Calculated properties

A Pd atom occupying a Zr site in non-crystalline ZrO2 (mean over sites) was studied in HSE06 (remark: this method missed its lab check; a learned potential made the glass), where its vertical charge transition level above the VBM, charge +1 to 0 equals 2.48 eV, its vertical (Franck–Condon) +1 → 0 transition level below the CBM equals 2.73 eV, its vertical charge transition level above the VBM, charge 0 to -1 equals 3.35 eV, its vertical (Franck–Condon) 0 → -1 transition level below the CBM equals 1.86 eV, its vertical charge transition level above the VBM, charge -1 to 0 equals 0.50 eV and its vertical (Franck–Condon) -1 → 0 transition level below the CBM equals 4.71 eV.
The O self-interstitial in non-crystalline ZnSnO3 (mean over sites) was studied in HSE06 (remark: this method missed its lab check; a learned potential made the glass; often inside a band), where its vertical charge transition level above the VBM, charge +1 to 0 equals 3.04 eV, its vertical (Franck–Condon) +1 → 0 transition level below the CBM equals -0.54 eV, its vertical charge transition level above the VBM, charge -1 to -2 equals 3.03 eV and its vertical (Franck–Condon) -1 → -2 transition level below the CBM equals -0.52 eV.
Within HSE06, Pd on Si's site in amorphous Si3N4 (mean over sites) (remark: this method missed its lab check in oxides; a learned potential made the glass; only 2 of 6 sites gave a value) is found to have a vertical charge transition level above the VBM, charge +1 to 0 of 1.53 eV and a vertical (Franck–Condon) +1 → 0 transition level below the CBM of 2.59 eV.
A Hf atom occupying a Ge site in non-crystalline GeO2 (mean over sites) was studied in HSE06 (remark: this method missed its lab check; a learned potential made the glass; only 1 of 6 sites gave a value), where its vertical charge transition level above the VBM, charge 0 to +1 equals -0.36 eV and its vertical (Franck–Condon) 0 → +1 transition level below the CBM equals 5.56 eV.
Within HSE06, a Nb atom occupying a Zr site in non-crystalline Zr2Al2O7 (mean over sites) (remark: this method missed its lab check; a learned potential made the glass) is found to have a vertical charge transition level above the VBM, charge +1 to 0 of 4.87 eV, a vertical (Franck–Condon) +1 → 0 transition level below the CBM of 0.41 eV, a vertical charge transition level above the VBM, charge 0 to +1 of 2.48 eV, a vertical (Franck–Condon) 0 → +1 transition level below the CBM of 2.79 eV, a vertical charge transition level above the VBM, charge -1 to 0 of 3.30 eV and a vertical (Franck–Condon) -1 → 0 transition level below the CBM of 1.97 eV.